[DFT (r2SCAN)] β-Si3N4 (P63/m): calculated bandgap energy = 5.0 eV [lab value: Si3N4 (amorphous): band gap = 5.0 eV (approximate value)]